Formula & Space group & Theory & Result \\
\hline
Y2PdIn & P4/mmm & DFT (r2SCAN) & hull distance 105 meV/atom; cohesive energy 4.38 eV/atom; D(E_F) 0.50 per eV per atom; band-structure Sommerfeld coefficient γ_band 4.72 mJ/(mol K²); density 6.88 g/cc \\
AlNb(PO4)2(SO4) & Cc & DFT (r2SCAN) & heat capacity at constant volume (50 K) 39 J/(mol K); heat capacity at constant volume (100 K) 100 J/(mol K); heat capacity at constant volume (200 K) 201 J/(mol K); heat capacity at constant volume (298 K) 265 J/(mol K); heat capacity at constant volume (600 K) 359 J/(mol K); heat capacity at constant volume (1000 K) 396 J/(mol K) \\
Ba2PtAuZn & P21/m & DFT (r2SCAN) & hull distance 70 meV/atom; cohesive energy 3.62 eV/atom; D(E_F) 0.63 per eV per atom; band-structure Sommerfeld coefficient γ_band 7.45 mJ/(mol K²); density 8.23 g/cc; formation energy with SOC -0.668 eV/atom \\
Fe3Ti2Si & P-3m1 & PET-OMAD-S (machine-learned potential) & linear CTE α_avg (300 K) 8.011 ×10⁻⁶ K⁻¹; Gruneisen gamma at 300 K 1.645; C_p at 300 K 132.06 J/(mol K) \\